Computed values

Calculations on tetragonal lead(II) titanate with r2SCAN yield a NLO coefficient d_powder of 18.4 pm/V, a maximum SHG coefficient d for parallel pump and harmonic polarizations of 21.6 pm/V and a Miller's delta of 0.153 pm/V. With r2SCAN, we obtain for Bi2MgSnO6 in R3 a NLO coefficient d_powder of 8.49 pm/V, a maximum SHG coefficient d for parallel pump and harmonic polarizations of 11.8 pm/V and a Miller's delta of 0.121 pm/V. Calculations on BaSr3Sb2O in I4mm with r2SCAN yield a NLO coefficient d_powder of 12.4 pm/V, a maximum SHG coefficient d for parallel pump and harmonic polarizations of 13.9 pm/V and a Miller's delta of 0.048 pm/V.